First-principles data

Crystal	Symmetry	Method	Bulk modulus [GPa]
rhombohedral ZnCN$_2$	R$\bar{3}$m	r2SCAN meta-GGA	124
monoclinic BiTi$_4$S$_8$	C2	r2SCAN meta-GGA	53
cubic Ta$_4$AlS$_8$	F$\bar{4}$3m	SevenNet-l3i5 (machine-learned potential)	80
orthorhombic BiNiSe	Pmn2$_1$	r2SCAN meta-GGA	82
hexagonal ScHf$_2$B$_6$	P6/mmm	r2SCAN meta-GGA	237
hexagonal MgVCr$_2$C$_2$	P6$_3$/mmc	r2SCAN meta-GGA	135
Ag2Co2F7	I41/amd	r²SCAN+U	94
tetragonal Nb$_5$Sb$_4$	I4/m	r2SCAN meta-GGA	100